Computed values

| crystal | symmetry | method | result |
|---|---|---|---|
| zinc-blende beryllium selenide | F-43m | WC | volume of the unit cell 135.3 Å³; number of atoms in the cell 8 |
| ScCoRhSn | Pmmm | HSE06 | volume of the unit cell (4 atoms) 64.56 Å³ |
| delafossite copper scandium oxide | R-3m | HSEsol | volume of the unit cell (hexagonal axes, 12 atoms) 149.4 Å³ |
| In5AsSb4 | R-3m | PBEsol | volume of the unit cell (hexagonal axes) 794.0 Å³; number of formula units Z 3 |